First-principles data

[AMSET without the carriers' screening of phonons (r2SCAN's bands fitted to HSE06's, with spin-orbit coupling)] Ca7Sn2Bi2 [No. 166], temperature: 900, bands: hse06, carriers: holes, doping: 19: AMSET-calculated hole mobility μ_h at 900 K = 2 cm²/(V s), hole mobility μ_h at 900 K along the second-highest-mobility axis (AMSET) = 2 cm²/(V s), Fröhlich scattering fraction for holes in the impurity-free crystal at 900 K = 87 %, Fröhlich scattering rate for holes in the pristine material at 900 K = 358.3 per ps, hole mobility at p = 10¹⁹ cm⁻³ and 900 K (AMSET) = 2 cm²/(V s), hole conductivity σ_p from AMSET (10¹⁹ holes/cm³, 900 K) = 3 S/cm
[AMSET without the carriers' screening of phonons (r2SCAN's bands fitted to HSE06's, with spin-orbit coupling)] HgZnTe2 [No. 33]: AMSET-calculated hole mobility μ_h at 900 K = 13 cm²/(V s), AMSET-calculated p-type power factor maximized over carrier concentration at 900 K = 11.0 μW/(cm K²), AMSET thermopower at 900 K for 10¹⁹ cm⁻³ hole doping = 413 uV/K, peak p-type ZT at 900 K with an assumed lattice thermal conductivity = 0.67, hole mobility μ_h at 900 K along the second-highest-mobility axis (AMSET) = 14 cm²/(V s), Fröhlich scattering rate for holes in the pristine material at 900 K = 194.7 per ps
[AMSET without the carriers' screening of phonons (r2SCAN's bands fitted to HSE06's, with spin-orbit coupling)] Mg3BN3 [No. 185], temperature: 900, bands: hse06, carriers: holes, doping: 19: AMSET-calculated hole mobility μ_h at 900 K = 1 cm²/(V s), hole mobility μ_h at 900 K along the second-highest-mobility axis (AMSET) = 1 cm²/(V s), Fröhlich scattering fraction for holes in the impurity-free crystal at 900 K = 94 %, Fröhlich scattering rate for holes in the pristine material at 900 K = 811.2 per ps, hole mobility at p = 10¹⁹ cm⁻³ and 900 K (AMSET) = 1 cm²/(V s), hole conductivity σ_p from AMSET (10¹⁹ holes/cm³, 900 K) = 1 S/cm